First-principles data

Ca3YLu2Ir6 in Cmmm was studied in r2SCAN+rVV10, where its formation energy equals -0.56 eV per atom.

Within DFT-r2SCAN, Au3Bi in Pmmn is found to have a resistivity times mean free path along worst axis of 15.7 ×10⁻¹⁶ Ω m².

Within DFT-r2SCAN, Hf3AlC in Cmcm is found to have a volume of 17.3 Å³ per atom.

GdIrCl6 in C2 was studied in r2SCAN+rVV10, where its hole mass within layers equals 3.8 m_e, its hole density of states mass equals 4.3 m_e, its effective density of valence states at 300 K equals 2.2e+20 per cm³, its distance to the next valence band of its spin equals 0.14 eV and its distance to the valence top of the other spin equals 0.03 eV.

Within DFT-r2SCAN, BaZn2Ge2 in I4/mmm is found to have a states at the Fermi level of 0.16 per eV per atom.

a film of AlP(110) on GdAlO3(001) was studied in r2SCAN+rVV10, where its work of separation equals 2.12 J/m², its shortest distance across equals 1.80 Å and its interface dipole equals 1.57 eV.

TaNbCo3Cu in R3m (+3% biaxial strain in the (0001) plane, other dimensions held) was studied in DFT-HSE06, where its computed band gap equals 0.00 eV.

CaLaNi4 in F-43m was studied in DFT-r2SCAN, where its absorption of a small sphere in water (400 to 700 nm) equals 16 μm²/μm³ and its absorption of a small sphere in water (700 to 1350 nm) equals 4.3 μm²/μm³.

Within DFT-r2SCAN, Ti2Ni2In in P42/mnm is found to have an electrons per atom (filled shells, In 5p) of 2.7 and a band centre from the Fermi level (filled shells, In 5p) of -3.14 eV.

Within DFT-r2SCAN, AcGaOS2 in Pbcm is found to have an electrons per atom (filled shells, Ga 4s) of 0.7, a band centre from the valence band top (filled shells, Ga 4s) of -7.25 eV, an electrons per atom (filled shells, Ga 4p) of 1.1, a band centre from the valence band top (filled shells, Ga 4p) of -4.90 eV, an electrons per atom (filled shells, Ac 6d) of 1.4 and a band centre from the valence band top (filled shells, Ac 6d) of -3.16 eV.

CuGaS2(110) on AlP(110) was studied in r2SCAN+rVV10 with dielectric-dependent hybrid r2SCAN band edges (remark: this method missed its lab check), where its conduction offset (film less substrate) equals 0.16 eV.

Within DFT-r2SCAN, Zr12ZnAl3 in P4/mmm is found to have a permittivity at 633 nm (ε1) of -1.5 and a permittivity at 633 nm (ε2) of 21.

NiInCr4S8 in F-43m was studied in DFT-r2SCAN (remark: without scattering by spins), where its lattice thermal conductivity along a at 300 K by the Boltzmann equation in r2SCAN equals 10.96 W/(m K), its lattice thermal conductivity along b at 300 K by the Boltzmann equation in r2SCAN equals 10.96 W/(m K), its lattice thermal conductivity along c at 300 K by the Boltzmann equation in r2SCAN equals 10.96 W/(m K), its mean lattice thermal conductivity with one isotope of each element at 300 K by the Boltzmann equation in r2SCAN equals 11.08 W/(m K) and its lattice thermal conductivity in its best direction at 300 K by the Boltzmann equation in r2SCAN equals 10.96 W/(m K).

Within r2SCAN+rVV10 with HSE06 band edges, GaSb(100) on InGaAs2(001) [zincblende (100)], lattice match 4 (remark: not checked against measurements) is found to have a valence offset (film less substrate) of 0.50 eV and a conduction offset (film less substrate) of 0.56 eV.

Zirconium on the calcium site (Zr_Ca) in CaAg2 in Imma (substitution level 1/8) was studied in mBEEF, where its density of states within about 0.4 eV of the Fermi level equals 0.514 states/eV per atom.

Within DFT-r2SCAN, Y2Ni4Sn3 in Cmce is found to have a mean Bader charge (Y) of 1.62 e, a mean Bader charge (Ni) of -0.66 e and a mean Bader charge (Sn) of -0.20 e.

Zn3Mn3O8 in C2/m was studied in r2SCAN+U, where its energy above hull equals 15 meV/atom and its density equals 5.49 g/cm³.

Within DFT-r2SCAN, BaCrN2 in P4/nmm is found to have a shear modulus of 44 GPa and a Young's modulus of 118 GPa.

Within DFT-r2SCAN, DyNiZn in P-62m is found to have a bulk modulus of 96 GPa.

AgNiF6 in P21/c (temperature: 300 K) was studied in r2SCAN+U, where its median free path (heat carriers) equals 24 nm, its median speed (heat carriers) equals 3.1 km/s and its median lifetime (heat carriers) equals 7.8 ps.

The tellurium vacancy (V_Te) in ordered GeTe0.5Se0.5 in Pm (growth conditions giving the lowest defect formation energy) was studied in r2SCAN+rVV10 with HSE06 band edges (remark: further charges may be stable), where its formation energy with Fermi level in mid gap equals 1.87 eV.

Sulfur on the oxygen site (S_O) in ditantalum pentoxide in Cm (crystallographic site 2a located at 0.59, 0, 0.37) was studied in DD-RSH-CAM (remark: further charges may be stable), where its transition level above valence band (+4/0) equals 2.94 eV and its transition level below conduction band (+4/0) equals 2.83 eV.

ordered W0.5Mo0.5B in I41md was studied in DFT-r2SCAN, where its electrons per atom (filled shells, W 5d) equals 4.9, its band centre from the Fermi level (filled shells, W 5d) equals -4.22 eV, its electrons per atom (filled shells, Mo 4d) equals 5.2, its band centre from the Fermi level (filled shells, Mo 4d) equals -4.03 eV, its electrons per atom (filled shells, B 2p) equals 2.5 and its band centre from the Fermi level (filled shells, B 2p) equals -5.85 eV.

KHCl2 in C2/c was studied in DFT-r2SCAN, where its volume equals 26.7 Å³ per atom.